Computed values

| compound | space group | functional | result |
|---|---|---|---|
| GeO2 | Ibam | vdW-DF-cx | conventional cell volume 524.8 Å³; number of formula units Z 12 |
| Ir1 Mo1 | #62 | PET-OMAD-S (machine-learned potential) | conventional cell volume (Z = 8) 232.6 Å³ |
| Ba1 O5 Si1 Sr2 | #69 | SevenNet-0+D3(BJ) (machine-learned potential) | conventional cell volume 1101 Å³; number of formula units Z 8 |
| O2 Sn1 Zn1 | #160 | MACE-MPA-0 (machine-learned potential) | conventional cell volume (hexagonal axes) 375.9 Å³; number of formula units Z 6 |
| Pb6 Sr1 Y1 | #225 | optB88-vdW | conventional cell volume (Z = 4) 986.2 Å³; volume per atom 30.82 Å³ |
| As1 In7 N2 P4 | #160 | PET-MAD-S 1.6 (machine-learned potential) | conventional cell volume (hexagonal axes) 962.7 Å³; number of atoms in the cell 42 |
| Al1 O1 Sc1 Si1 | #166 | SevenNet-l3i5 (machine-learned potential) | conventional cell volume (hexagonal axes, 24 atoms) 385.2 Å³; volume per atom 16.05 Å³ |
| Ba3Cr4Mn2As6 | I4/mmm | GGA-PBE | conventional cell volume 657.9 Å³; number of atoms in the cell 30; volume per atom 21.93 Å³ |
| Bi3 Sr5 | #193 | r2SCAN+rVV10 | conventional cell volume (16 atoms) 605.9 Å³ |
| antifluorite Mg2Sn | Fm-3m | LDA | conventional cell volume 296.4 Å³; number of formula units Z 4 |
| Al1 Ba1 | #221 | GGA-PBEsol | conventional cell volume 66.84 Å³; number of atoms in the cell 2 |
| Al1 Mg1 Si4 | #10 | WC | conventional cell volume 109.5 Å³; number of atoms in the cell 6 |
| Nb1 Ru5 Si4 | #123 | GGA-PBEsol | conventional cell volume 129.1 Å³; number of atoms in the cell 10; volume per atom 12.91 Å³ |
| MgGeSn2O6 | R3 | GGA-PBE | conventional cell volume (hexagonal axes, 30 atoms) 380.9 Å³ |
| CdHgGeSe4 | I-4 | WC | conventional cell volume 355.2 Å³; number of atoms in the cell 14 |
| Co1 Cu1 Pt2 | #47 | GGA-PBEsol | conventional cell volume 52.49 Å³; number of formula units Z 1 |
| Ag3 Bi2 Ca3 P1 | #174 | LDA | conventional cell volume 202.8 Å³; number of atoms in the cell 9; volume per atom 22.53 Å³ |
| Li2TaSbN4 | C2/m | PET-OMAD-S (machine-learned potential) | conventional cell volume 171.4 Å³; number of atoms in the cell 16 |
| C1 Ce2 N2 O2 | #194 | r²SCAN | conventional cell volume 224.4 Å³; number of formula units Z 2 |
| Ge2 Mo1 Si2 W1 | #12 | HISS | conventional cell volume (12 atoms) 166.6 Å³ |
| Ba2 Ir2 Na2 O9 | #15 | r²SCAN | conventional cell volume 799.2 Å³; number of atoms in the cell 60 |
| Sr2Cu2GaAlO7 | Ima2 | r2SCAN+U | conventional cell volume 642.2 Å³; number of atoms in the cell 52 |
| Ge2 Rh3 | #164 | GGA-PBEsol | conventional cell volume (Z = 1) 73.95 Å³; volume per atom 14.79 Å³ |
| C40 tantalum digermanide | - | HSE | conventional cell volume 143.7 Å³; number of atoms in the cell 9; volume per atom 15.96 Å³ |
| Al3 Co2 | #139 | r²SCAN | conventional cell volume (10 atoms) 121.4 Å³ |
| Cd1 Hg1 Mg4 S6 | #10 | GGA-PBEsol | conventional cell volume 220.5 Å³; number of formula units Z 1 |
| Ag3 O12 V4 | #1 | r²SCAN | conventional cell volume 486.4 Å³; number of formula units Z 2 |
| C16H18OS | #2 | r2SCAN+rVV10 | conventional cell volume 626.4 Å³; number of formula units Z 2; volume per atom 8.700 Å³ |
| Cu1 In2 Zr1 | #123 | GGA-PBEsol | conventional cell volume (4 atoms) 75.53 Å³ |
| Au1 Br8 Cs1 Fe2 | #12 | r2SCAN+U+rVV10 | conventional cell volume 826.8 Å³; number of atoms in the cell 24; volume per atom 34.45 Å³ |
| Ag1 In5 | #189 | LDA | conventional cell volume 137.8 Å³; number of formula units Z 1; volume per atom 22.97 Å³ |
| Dy1 Se6 Tb2 Tl3 | #12 | r2SCAN+rVV10 | conventional cell volume (Z = 2) 685.2 Å³ |